Computed values

Calculations on Ta3Te2 [No. 139] with r2SCAN+rVV10 yield an exfoliation energy of 29.6 meV/Å² and an exfoliation energy without the dispersion term of 8.43 meV/Å².
With BLYP+D3(BJ), we obtain for BaO4Br2 [No. 68] a static permittivity of 6.7.
Calculations on P-4m2 HgCdTe2(112) [zincblende (110)] on P-4m2 InGaSb2(112) [zincblende (110)], fit 4 with r2SCAN+rVV10 with HSE06 band edges (remark: not checked against measurements) yield a valence offset (film less substrate) of -0.48 eV and a conduction offset (film less substrate) of -0.16 eV.
Calculations on Pt4Ge2Bi3 [No. 12] with DFT-r2SCAN yield a states at the Fermi level per eV per atom of its element (Pt 5d) of 0.20, a states at the Fermi level per eV per atom of its element (Ge 4s) of 0.058, a states at the Fermi level per eV per atom of its element (Ge 4p) of 0.31, a states at the Fermi level per eV per atom of its element (Bi 6s) of 0.034 and a states at the Fermi level per eV per atom of its element (Bi 6p) of 0.37.
With r2SCAN shifted to the HSE06 gap, we obtain for SrYb(CN2)Cl2 [No. 8] a refractive index at long wavelengths of 1.84, an electronic permittivity of 3.40, a refractive index at 589 nm of 1.90, a birefringence at long wavelengths of 0.226, a birefringence at 589 nm of 0.245 and a Abbe number of 16.
With rev-vdW-DF2, we obtain for SbCl5 [No. 194] an energy of formation of -0.76 eV per atom.
With r2SCAN with HSE06 band edges, we obtain for Pt7Cu in contact with 6H-SiC (000-1) (remark: this method failed its lab check) an electron barrier of 0.93 eV and a hole barrier of 1.98 eV.
With DFT-r2SCAN, we obtain for Ru3ZnAl4 [No. 123] an elastic constant (C11) of 351 GPa, an elastic constant (C12) of 90.7 GPa, an elastic constant (C13) of 123 GPa, an elastic constant (C33) of 283 GPa, an elastic constant (C44) of 116 GPa and an elastic constant (C66) of 83.1 GPa.
With DFT-HSE06, we obtain for CuMoO4 [Cmcm] a computed band gap of 3.67 eV.
With DFT-PBEsol, we obtain for Ga3P2As [C222] a lowest optical phonon at the zone centre (negative if imaginary) of 81.03 cm⁻¹, a mean lattice thermal conductivity at 300 K of 35.41 W/(m K) and a mean lattice thermal conductivity at 300 K with a single isotope of each element of 36.30 W/(m K).
With DFT-PBEsol, we obtain for Pb5SnZnSe7 [No. 160] (+2% uniaxial strain along [0001], other dimensions held) a computed band gap of 0.00 eV.
Calculations on a strontium–indium defect pair (Sr_{Hf}–In_{Hf}) in monoclinic HfO2 [No. 14] with DFT-HSE06 (remark: the host may rearrange around In_Hf–Sr_Hf(+2); the host may rearrange around Sr_Hf(+2)) yield a binding energy (positive if they attract) (In_Hf(0) + Sr_Hf(+2) → In_Hf–Sr_Hf(+2)) of 0.28 eV.
With DFT-r2SCAN, we obtain for Pr5As2O10Cl [No. 12] a field gradient Vzz (As) of -25.6 ×10²¹ V/m², a field gradient's asymmetry (As) of 0.16, a quadrupole coupling size (As) of 192 MHz, a highest NQR line (As) of 96.6 MHz, a field gradient Vzz (Cl) of 3.76 ×10²¹ V/m² and a field gradient's asymmetry (Cl) of 0.93.
With DFT-r2SCAN, we obtain for VPd15Sn4 [P4/mmm] a states at the Fermi level per eV per atom of its element (V 3d) of 0.98, a states at the Fermi level per eV per atom of its element (Pd 4d) of 0.13, a states at the Fermi level per eV per atom of its element (Sn 5s) of 0.023 and a states at the Fermi level per eV per atom of its element (Sn 5p) of 0.18.
Calculations on Zr5Bi3 [No. 193] with DFT-r2SCAN yield a states at Fermi level with spin-orbit coupling of 0.58 per eV per atom.
Calculations on TiFeSn [No. 62] with DFT-r2SCAN yield a field gradient Vzz (Ti) of -2.71 ×10²¹ V/m², a field gradient's asymmetry (Ti) of 0.01, a quadrupole coupling size (Ti) of 16.2 MHz, a highest NQR line (Ti) of 3.47 MHz, a field gradient Vzz (Fe) of 5.89 ×10²¹ V/m² and a field gradient's asymmetry (Fe) of 0.10.